Computed values

Within SCAN, Al₄AsSb₃ [I4̄2m, no. 121] is found to have a conventional cell volume of 441.7 Å³, a number of formula units Z of 2 and a volume per atom of 27.60 Å³.
Within r²SCAN+D4, BiAsI₃Br₃ [P1̄, no. 2] is found to have a cell volume of 614.7 Å³ and a number of atoms in the cell of 16.
Within PBE, SiGe5N8 [R-3m] is found to have a cell volume (hexagonal axes) of 427.8 Å³, a number of formula units Z of 3 and a volume per atom of 10.19 Å³.
matlockite-type BaHBr was studied in r²SCAN+rVV10, where its unit cell volume (Z = 2) equals 149.5 Å³.
Within r2SCAN, PaBeGe [I4₁md, no. 109] is found to have a conventional cell volume (12 atoms) of 214.6 Å³.
Within r²SCAN+rVV10, Tl₄As₂S₅ [Cm, no. 8] is found to have a volume of the conventional unit cell (22 atoms) of 592.9 Å³.
A15 Nb3Pt [Pm-3n] was studied in r²SCAN+SOC, where its volume of the unit cell equals 138.2 Å³, its number of atoms in the cell equals 8 and its volume per atom equals 17.27 Å³.
ThCr2Si2-type SrCo₂P₂ was studied in PBE, where its unit-cell volume equals 166.4 Å³, its number of formula units Z equals 2 and its volume per atom equals 16.64 Å³.